{"formula": "NiMo4C2", "sg": "#139", "xc": "r²SCAN", "magnetic moment [μB per formula unit]": 0.00}
{"formula": "Pb2Mg2AsP3", "sg": "#5", "xc": "r2SCAN+rVV10", "magnetic moment [μB per formula unit]": 0.00}
{"formula": "RbAuTe", "sg": "P63/mmc", "xc": "r2SCAN+rVV10", "magnetic moment [μB per formula unit]": 0.00}
{"formula": "CoFePt3Ni3", "sg": "P-4m2", "xc": "MS2", "remark": "another spin order may be lower", "magnetic moment [μB per formula unit]": 8.69}